Computed values

[r2SCAN] La2ScPt3Ge4 (P-4m2): formation energy relative to the convex hull = 64 meV atom⁻¹, cohesive energy = 5.50 eV atom⁻¹, density of states at the Fermi level = 0.39 per eV per atom, unenhanced Sommerfeld coefficient γ = 9.1 mJ/(mol K²), density ρ = 9.81 g/cm³, formation energy E_f calculated with spin–orbit coupling (SOC) = -1.049 eV atom⁻¹